First-principles data

- TlCs₂F₅ (No. 12): HSE06 computed smallest direct band-gap energy E_g,dir 5.05 eV, computed E_gap with SO coupling 5.01 eV, computed minimum direct band gap with spin-orbit coupling 5.01 eV
- VTaLaGe₂ (No. 119): r²SCAN closest Ta–Ge contact distance 2.62 Å, closest V–Ge contact distance 2.62 Å, closest La–Ge contact distance 3.19 Å
- Fm-3m Mg2Sn(110) on I-42d AgInSe2(101): r²SCAN+rVV10 with HSE06 band edges VBO (Mg₂Sn − AgInSe₂) 1.50 eV, CBO (Mg₂Sn − AgInSe₂) 0.66 eV
- AuBaS₆ (No. 2): r²SCAN+rVV10 shifted to the HSE06 gap n_∞ 3.81, optical permittivity ε_opt 14.5, index of refraction n for 589 nm light 2.65, birefringence Δn at long wavelengths 1.795, 589 nm birefringence 0.654, direct-transition absorption onset at α = 1 × 10⁴ cm⁻¹ 0.84 eV
- AuBa₂As₂ (No. 12): r²SCAN+rVV10 bulk modulus K 50 GPa
- Ba₂H₃At (No. 164): r²SCAN average volume per atom 24.5 Å3/atom
- RuPS (No. 14), holes: r²SCAN+SOC (remark: The undoped crystal's own electrons and holes change the coefficient by 10 μV/K or more up to 10¹⁸ per cm³ at 600 K and up to 10¹⁹ at 900 K, and the second set's often at heavier doping and lower temperature too. Those values hang on the gap, and on giving electrons and holes the same relaxation time. r2SCAN usually makes a gap too narrow. HSE06 gives these bands a gap of 1.23 eV) thermoelectric power (TEP) at 300 K with doping of 1e+18 per cubic centimetre 527 uV/K, thermoelectric power (TEP) at 300 K with doping of 1e+19 per cubic centimetre 331 uV/K, thermoelectric power (TEP) at 300 K with doping of 1e+20 per cubic centimetre 155 uV/K, thermoelectric power (TEP) at 300 K with doping of 1e+21 per cubic centimetre 74 uV/K
- InSiTe₃ (No. 162), (0001) face, terminated by 3 Te over Si, from the bulk band edges: r²SCAN+rVV10 CBM depth below vacuum 4.71 eV
- ScP₅ (No. 11), atoms: as cut, against: InP: G0W0 from r²SCAN computed fundamental band gap from G₀W₀ 0.62 eV
- Pt₂Ir₃V₃ (No. 71): r²SCAN electronic DOS at the Fermi energy 0.66 per eV per atom
- Cd₃HgSe₄ (No. 31), selenium-on-cadmium antisite, site 2a at 0 0.83 0.5, in the growth that favours it most: r²SCAN+rVV10 with HSE06 band edges formation energy in the +2 charge state with the Fermi level at the valence band maximum 0.73 eV, formation energy in the +1 charge state with the Fermi level at the valence band maximum 0.94 eV, formation energy in the 0 charge state with the Fermi level at the valence band maximum 1.34 eV, formation energy in the -1 charge state with the Fermi level at the valence band maximum 2.75 eV, formation energy in the -2 charge state with the Fermi level at the valence band maximum 3.95 eV
- glassy Si₀.₈₂Al₀.₁₈O₁.₃₂N₀.₃₉: r²SCAN+rVV10 (remark: a learned potential made the glass; this method failed its lab check; its conductivities tend to be low) κ_AF(300 K) 1.01 W/m·K, thermal diffusivity κ/(ρc) at 300 K 0.543 mm²/s
- CrB-type YSi: r²SCAN rigidity modulus 70 GPa, E 168 GPa
- PdPt14Zn (Amm2): r²SCAN mean Bader basin volume V_Bader of Pd 14.1 Å3, mean Bader basin volume V_Bader of Pt 15.6 Å3, mean Bader basin volume V_Bader of Zn 10.0 Å3
- K6Na3GaSb4 (P63/mmc), Mg on Ga's site, in the growth that favours it most: r²SCAN+rVV10 with HSE06 band edges (remark: further charges may be stable) formation energy in the +1 charge state with the Fermi level at the valence band maximum 0.85 eV, formation energy in the 0 charge state with the Fermi level at the valence band maximum 0.50 eV, formation energy in the -1 charge state with the Fermi level at the valence band maximum 1.27 eV
- W4Sb2Se11 (P3): HSE06 computed band-gap energy 1.65 eV